Computed values

With r²SCAN+rVV10, we obtain for Mg2ZnBeTe4 in Cm a magnetic moment of 0.00 μB per formula unit.
Calculations on Mg2InSbTe2 in R3m with r²SCAN+rVV10 yield a magnetic moment of 0.00 μB per formula unit.
Calculations on LiAgF4 in C2/c with r2SCAN yield a magnetic moment of 0.00 μB per formula unit.
Calculations on TiV3O6 in R3 with PBE+rVV10L (remark: other calculations of this phase find no net moment) yield a magnetic moment of 1.22 μB per formula unit.
With LDA, we obtain for NbFeBC in P4/nmm (remark: another spin order may be lower) a magnetic moment of 1.44 μB per formula unit.
Calculations on CaCrRh2 in P4/mmm with r²SCAN-L (remark: another spin order may be lower) yield a magnetic moment of 2.36 μB per formula unit.
Calculations on Cs2Mo2O7 in Cmce with r2SCAN yield a magnetic moment of 0.00 μB per formula unit.
Calculations on TiNb2O3 in P4/mmm with r2SCAN yield a magnetic moment of 0.00 μB per formula unit.
Calculations on potassium permanganate (KMnO4) in I41/a with PBE yield a magnetic moment of 0.00 μB per formula unit.
Calculations on Mg2CoCuN2 in Pmmm with PBEsol yield a magnetic moment of 0.00 μB per formula unit.
With r²SCAN+rVV10, we obtain for Na2TiTeO6 in Fm-3m a magnetic moment of 0.00 μB per formula unit.
With r2SCAN, we obtain for HfIrSi in P-62m a magnetic moment of 0.00 μB per formula unit.
Calculations on tetrataenite (NiFe) with r²SCAN+SOC yield a magnetic moment of 3.54 μB per formula unit.
With r²SCAN+U, we obtain for Cr2Ti2O7 in P-1 a magnetic moment of 0.00 μB per formula unit.
With r²SCAN+rVV10, we obtain for YMg3AsP2 in P3m1 a magnetic moment of 0.00 μB per formula unit.
With r2SCAN, we obtain for Sc2TcO5 in P42/m a magnetic moment of 0.00 μB per formula unit.
With r²SCAN+U, we obtain for Na4CrO4 in P-1 a magnetic moment of 2.00 μB per formula unit.
Calculations on hexagonal lanthanum chloride in P63/m with r²SCAN+rVV10 yield a magnetic moment of 0.00 μB per formula unit.
With r2SCAN, we obtain for Ti4Ag9C3 in R-3m a magnetic moment of 0.00 μB per formula unit.
Calculations on Cu10Hg3Zn2Sn5S20 in C2 with r2SCAN yield a magnetic moment of 0.00 μB per formula unit.
Calculations on FeAlO(PO4) in P21/c with r²SCAN+U yield a magnetic moment of 0.00 μB per formula unit.
Calculations on InFe3O6 in C2/m with PBE+U yield a magnetic moment of 0.00 μB per formula unit.
Calculations on Co4Mn3Al in Im-3m with PBE yield a magnetic moment of 12.00 μB per formula unit.
Calculations on FeRuPt14 in Amm2 with r2SCAN yield a magnetic moment of 0.00 μB per formula unit.
Calculations on (CNCl)(CCl4) in Cc with r²SCAN+D4 yield a magnetic moment of 0.00 μB per formula unit.
Calculations on trirutile cobalt tantalate with PBE (remark: in its own antiferromagnetic order) yield a magnetic moment of 0.00 μB per formula unit.
With r²SCAN+rVV10, we obtain for CeScCdH7 in C2/m (remark: the magnetic order is undecided) a magnetic moment of 0.81 μB per formula unit.
With PBEsol, we obtain for Co2NiAl2 in R3m (remark: another spin order may be lower) a magnetic moment of 1.84 μB per formula unit.
With r²SCAN+rVV10, we obtain for BaAg2P4 in Fddd a magnetic moment of 0.00 μB per formula unit.
Calculations on Ti3CrN4 in Cmmm with PBEsol (remark: another spin order may be lower) yield a magnetic moment of 1.13 μB per formula unit.
With TPSS, we obtain for Cr2OSI2 in Pmm2 (remark: another spin order may be lower) a magnetic moment of 6.0 μB per formula unit.
With r²SCAN+rVV10, we obtain for Cs2Bi2MnS5 in Pnma a magnetic moment of 0.00 μB per formula unit.